DFT results

rocksalt GeSe (Fm-3m) was studied in r2SCAN+rVV10, where its volume of the conventional unit cell equals 175.1 Å³ and its number of atoms in the cell equals 8.